## (100)-oriented ScW2 surface (space group No. 227)
r2SCAN results
work function: 3.77 eV

## Cs2U2O5F2 (space group C2/m)
r²SCAN+U results
2p orbital population per O atom (occupied states): 4.6
occupied O 2p band center relative to the valence band maximum: -2.73 eV
2p orbital population per F atom (occupied states): 5.5
occupied F 2p band center relative to the valence band maximum: -4.66 eV

## NaBaIrH6 (space group No. 216)
r2SCAN results
energy above the convex hull: 0.0 meV/atom
cohesive energy per atom: 3.32 eV atom⁻¹
ρ_calc: 5.04 g/cc
ΔH_f (incl. SOC): -0.625 eV atom⁻¹

## Ti6FeZn (space group No. 139)
r2SCAN results
V/N: 15.8 Å^3/atom